Computed values

DFT-r2SCAN predicts that Ba3BiRu2O9 [C2/c] has a cell volume V of 906.6 Å³ and a number of atoms in the cell of 60.
DFT-r2SCAN predicts that ThTiGe3 [P6_3/mmc, #194] has a volume of the unit cell (Z = 2) of 197.9 Å³.